Calculated properties

NiCuTe [F-43m, No. 216], at 10 GPa by LDA+SOC -> electronic density of states near the Fermi level (within about 0.2 eV) 0.466 states/eV per atom, average electron speed at the Fermi level 6.411 10⁵ m/s
monoclinic CuNb2O6 [P21/c] by DFT-r2SCAN -> Cu RMS displacement per axis at 0 K 0.042 Å, Nb RMS displacement per axis at 0 K 0.033 Å, O RMS displacement per axis at 0 K 0.055 Å
(1 1 0) Cu3AsS4 surface [P-43m, No. 215], outermost layer Cu2S2, subsurface CuAsS2 by DFT-r2SCAN -> work function 5.60 eV
NbBi6O12 [R-3] by DFT (LDA) -> computed VBM–CBM gap 0.00 eV
CrMn2Pt9 [P4/mmm, No. 123] by DFT-r2SCAN -> volume scaling exponent of the magnetic moment 0.52, bulk modulus B 232 GPa
Zr4IrSi [P4/mcc, No. 124] by DFT-r2SCAN -> Zr 4d PDOS at EF (states/eV/Zr atom) 1.24, Ir 5d PDOS at EF (states/eV/Ir atom) 0.43, Si 3p PDOS at EF (states/eV/Si atom) 0.21
AgCu3In [P-1, No. 2], neutral In antisite on the Cu site (site 4 of 4), 30-atom cell by SG4 -> electronic density of states near the Fermi level (within about 0.4 eV) 0.302 states/eV per atom
orthorhombic Y2W3O12 [Pbcn], (011) surface, ending in 2 O (out of 3 O) over W (out of WO), O (out of WO), O, O, O, O, O (out of 3 O), O, Y2W2, 6 O, Y2W2, O, 3 O, O, O, O, O, WO, WO, O, O, O, O, 3 O and O, from the bulk band edges by DFT-r2SCAN -> VBM depth below vacuum 8.59 eV
Na2Ag2NiCl6 [C2/m, No. 12] by r²SCAN+U+rVV10 shifted to the HSE06 gap -> n(589 nm) at 26° from the a axis 1.85, n (E ∥ b, λ = 589 nm) 1.91, index of refraction at 589 nm for light polarized 46° from the c-axis 1.92
Ca4Mg3H14 [P-62m, No. 189] by DFT-r2SCAN -> shear elastic modulus 35 GPa, Young's modulus 85 GPa
(11-20) Mg5Zn surface [P-6m2, No. 187], 7.8 Å film by DFT-r2SCAN -> work function 3.56 eV
Ca6ZrS8 [Fm-3m] by DFT-r2SCAN -> isochoric specific heat capacity (298 K) 0.583 J/g·K
ZnAu2F8 [P2_1/c, No. 14], p-type conduction by r²SCAN+SOC (remark: The holes are so heavy that they may hop rather than move in bands, which the calculation assumes) -> maximum PF/τ at 300 K 15 ×10¹⁰ W/(m K² s), maximum PF/τ at 600 K 18 ×10¹⁰ W/(m K² s), maximum PF/τ at 900 K 18 ×10¹⁰ W/(m K² s)
PbZn3TeSe2S [Pm, No. 6] by MACE-MPA-0 (machine-learned potential) -> isotropic shear modulus μ (Hill approximation) 11.14 GPa, Young's modulus E in the Hill approximation 30.55 GPa, highest Gamma-point phonon wavenumber of the calculated cell 271.1 cm⁻¹, PbZn3TeSe3–PbZn3TeS3 mixing energy (Pm endmembers as reference) -7.934 meV per atom, Poisson's ratio (Voigt–Reuss–Hill average) 0.371, longitudinal sound velocity vl (polycrystalline) 3.152 km s⁻¹
K2CaH4 [I4/mmm] by DFT-r2SCAN -> ab-plane hole mass 5.0 m₀, hole effective mass along [001] 2.5 m₀
silver orthothioarsenite [R3c, No. 161] by DFT-r2SCAN -> mean Bader atomic volume of silver 20.9 Å3, mean Bader atomic volume of arsenic 20.5 Å3, mean Bader atomic volume of sulfur 22.9 Å3
Ba2PdCuSb2 [P-6m2, No. 187] by r²SCAN+rVV10 -> CIE L* 69, a* value -5, CIELAB b* 11, CIE 1976 a,b chroma 13
Mg3PtGa3 [C2/m] by DFT-r2SCAN -> platinum 5d occupation number per atom 9.2, band center ε_5d − EF of occupied Pt states -3.80 eV, gallium 4s occupation number per atom 1.4, band center ε_4s − EF of occupied Ga states -6.50 eV, gallium 4p occupation number per atom 2.8, band center ε_4p − EF of occupied Ga states -3.20 eV
MnFe3N4 [P-43m, No. 215] by DFT-PBEsol -> net magnetic moment μ 0.06 μB/atom
CsVMoO6 [P3, No. 143] by DFT-r2SCAN -> shortest V–O bond length 1.72 Å, shortest Mo–O bond length 1.78 Å, shortest Cs–O bond length 3.02 Å
Pd14AuSb [Amm2] by DFT-r2SCAN -> density of states at the Fermi energy 1.18 per eV per atom
hafnium diantimonide [P4/nmm, No. 129] by DFT-r2SCAN -> electronic density of states N(EF) with SO coupling 0.36 per eV per atom
CaBi [P63/mmc] by r²SCAN+rVV10 -> unscreened plasma energy of the conduction electrons 4.80 eV, lowest of the three principal unscreened plasma energies 1.61 eV, lowest plasmon excitation energy 5.59 eV, onset of interband transitions 2.07 eV, solar absorptance of an opaque sample 55 %
NaP5 [Pnma] by DFT-r2SCAN -> strongest infrared line wavenumber 440 cm⁻¹, infrared intensity IIR of the strongest IR-active phonon 86.3 km/mol, total infrared intensity 495 km/mol, highest LO frequency of the IR-active modes 489 cm⁻¹